Within HSE12, Ge3Si in R3m (+1% biaxial strain in the (0001) plane) is found to have a V/N of 22.3 Å3/atom.
HgZnNiF6 in P-31c was studied in r2SCAN+U, where its V/N equals 13.0 Å3/atom.
Within r²SCAN, tetragonal Al8 Hf1 Mn4 in #139 is found to have a V/N of 14.8 Å3/atom.
Within GGA-PBEsol, cubic Ge4 Hf3 Ru8 V1 in #221 is found to have a V/N of 14.4 Å3/atom.